Simulation summary

At the OFR2 level, KGaH in R-3m shows a volume of the unit cell (hexagonal axes) of 373.4 Å³ and a number of atoms in the cell of 18.
At the r2SCAN level, Y3Mg3Pt2Cu in P-62m, no. 189 shows a cell volume V (Z = 1) of 190.5 Å³ and a volume per atom of 21.17 Å³.
According to MACE-MPA-0 (machine-learned potential), SrCuCd2F8 in Cmmm has a cell volume V (24 atoms) of 384.9 Å³ and a volume per atom of 16.04 Å³.
At the PET-OMAD-S (machine-learned potential) level, LiPtAuGa in F-43m, no. 216 shows a unit cell volume (Z = 4) of 238.0 Å³.
According to r2SCAN+rVV10, Tl2TeCl4 in P4/mmm, no. 123 has a unit cell volume (7 atoms) of 220.8 Å³.
According to PBEsol, chalcopyrite CuBSe2 has a unit cell volume of 265.7 Å³ and a number of atoms in the cell of 16.
At the PET-OMat-S (machine-learned potential) level, NdPO4 in P6222 shows a unit cell volume of 284.8 Å³, a number of atoms in the cell of 18 and a volume per atom of 15.82 Å³.
According to PET-OMat-S (machine-learned potential), Y2Ag5Al in R-3m, no. 166 has a cell volume (hexagonal axes) of 489.8 Å³ and a number of formula units Z of 3.
At the r2SCAN level, Ca4Au5Zn2 in P2/m, no. 10 shows a volume of the conventional unit cell of 250.4 Å³ and a number of atoms in the cell of 11.
At the r2SCAN level, TaNb12In3 in Pmmm shows a unit cell volume (16 atoms) of 297.6 Å³ and a volume per atom of 18.60 Å³.
At the LDA level, MgSnPAs in R3m shows a volume of the conventional unit cell (hexagonal axes) of 312.1 Å³ and a number of atoms in the cell of 12.
At the r2SCAN+rVV10 level, CrB2O6 in I-42m shows a volume of the conventional unit cell (Z = 4) of 510.1 Å³.